Computed values

Formula; Symmetry; System; Theory; Remark; (-1/-2) double acceptor level above the valence band [eV]; (-1/-2) double acceptor level below the conduction band [eV]
CaH2P2O7; C2/c; C on O's site, site 4e at 0 0.53 0.25; hybrid DFT (HSE06); further charges may be stable; 5.04; 2.66